First-principles data

| Compound | Space group | Functional | Mean distance from Rb to its 7 nearest neighbours [Å] |
|---|---|---|---|
| RbKCl4 | P-1 | GGA-PBEsol | 3.257 |